DFT results

crystal  space group  system  functional  result
rhombohedral BaNi<sub>2</sub>(PO<sub>4</sub>)<sub>2</sub>(01-12)  #148  O termination above Ni  r²SCAN+U  site-projected magnetic moment of the outermost Ni atoms 1.65 Bohr magnetons
Sc6AsS5  C2/m  -  r2SCAN meta-GGA  interband ε<sub>2</sub> at 3 eV 2.7; interband ε<sub>2</sub> at 5 eV 5.4